Calculated properties

r2SCAN meta-GGA run on Sc₂Mn₃Fe [Cmcm] (remark: the magnetic order is undecided) finished: magnetic moment = 3.45 μB per formula unit
r2SCAN+U run on NaCaVF₅ [C2/m] finished: magnetic moment = 0.00 μB per formula unit
r2SCAN+rVV10 run on Ca₃Pd₂Al₉ [Immm] finished: magnetic moment = 0.00 μB per formula unit
r2SCAN meta-GGA run on Ni3Rh [C2/m] finished: magnetic moment = 3.19 μB per formula unit
rVV10 run on HfZr2Co6Sn3 [Immm] (remark: another spin order may be lower) finished: magnetic moment = 6.06 μB per formula unit
r2SCAN meta-GGA run on NdPdAs [P63/mmc] (remark: 4f moments left out) finished: magnetic moment = 0.00 μB per formula unit
r2SCAN meta-GGA run on Li₄CoTeO₆ [C2] (remark: the magnetic order is undecided) finished: magnetic moment = 3.0 μB per formula unit
r2SCAN+rVV10 run on KSnAs [P6₃mc] finished: magnetic moment = 0.00 μB per formula unit
r2SCAN+rVV10 run on Cs₂MgSiTe₄ [I4̄2m] finished: magnetic moment = 0.00 μB per formula unit
HSE06 hybrid DFT run on SrMgSn₂O₆ [P3̄1m] finished: magnetic moment = 0.00 μB per formula unit
r2SCAN meta-GGA run on InIr(BO₃)₂ [R3̄] finished: magnetic moment = 0.00 μB per formula unit
BEEF-vdW run on Cu₂GaFeO₄ [P6̄m2] (remark: another spin order may be lower) finished: magnetic moment = 4.70 μB per formula unit